DFT results

| Formula | Space group | Functional | Result |
|---|---|---|---|
| rhombohedral RaCo2(AsO4)2 | R-3 | r2SCAN+U | magnetisation 0.39 T |
| orthorhombic FeCoB2 | Pmn21 | r²SCAN | magnetisation 0.49 T; spin polarisation at Fermi level -58 % |
| C17H16ClCuN3O2 | P21 | r2SCAN+rVV10 | magnetisation 0.029 T |
| triclinic Ca2FeAl2Si4BO16 | P-1 | r2SCAN+U | magnetisation 0.21 T |